## In3SCl7 (P3m1, No. 156)
r2SCAN+rVV10 results
centre of gravity of the occupied Cl 3p states with respect to the top of the valence band: -1.86 eV